{"formula": "CrLi₂HO₂", "sg": "P3̄m1", "xc": "DFT (r2SCAN)", "cell volume [Å³]": 51.36, "number of atoms in the cell": 6}
{"formula": "Ni₄PdIrZr₂Si₈", "sg": "Pm", "xc": "PET-OMat-S (machine-learned potential)", "cell volume [Å³]": 229.5, "number of formula units Z": 1}
{"formula": "Zr₂CaNaF₁₁", "sg": "C2/m", "xc": "DFT (r2SCAN)", "cell volume (30 atoms) [Å³]": 467.4}
{"formula": "PtRu₃Y₄", "sg": "Pmmm", "xc": "DFT (r2SCAN)", "cell volume (Z = 1) [Å³]": 159.0, "volume per atom [Å³]": 19.87}
{"formula": "InAlB₂Sb₄", "sg": "P222", "xc": "DFT (PBEsol)", "cell volume [Å³]": 164.8, "number of formula units Z": 1}
{"formula": "CsCu2NbO4", "sg": "I4/mcm", "xc": "DFT (r2SCAN)", "cell volume (Z = 4) [Å³]": 695.7}
{"formula": "ZnCd₄S₅", "sg": "I4̄m2", "xc": "BEEF-vdW", "cell volume [Å³]": 505.8, "number of formula units Z": 2, "volume per atom [Å³]": 25.29}
{"formula": "Ni₉VTi₂", "sg": "P6̄m2", "xc": "DFT (r2SCAN)", "cell volume [Å³]": 539.5, "number of atoms in the cell": 48}
{"formula": "Hg₆CdS₇", "sg": "R3m", "xc": "HISS", "cell volume (hexagonal axes, Z = 3) [Å³]": 1065, "volume per atom [Å³]": 25.35}
{"formula": "PZT 50/50 (Pb₂ZrTiO₆)", "sg": "R3m", "xc": "BLYP", "cell volume (hexagonal axes) [Å³]": 431.5, "number of atoms in the cell": 30}
{"formula": "K₂CsF₃", "sg": "P3̄m1", "xc": "WC", "cell volume (Z = 1) [Å³]": 126.6, "volume per atom [Å³]": 21.11}
{"formula": "Pt₂Y₃Si", "sg": "Pnma", "xc": "DFT (r2SCAN)", "cell volume (Z = 4) [Å³]": 535.7}